{"compound": "Co₃V", "space_group": "Pm-3m", "system": "Mn_V defect, 1 in 8", "method": "DFT-r2SCAN", "remark": "doubtful: the cells may be in different spin or electronic states, so their differences needn't come from the stated change", "mean distance from the doped site to its 12 nearest neighbours [Å]": 2.522}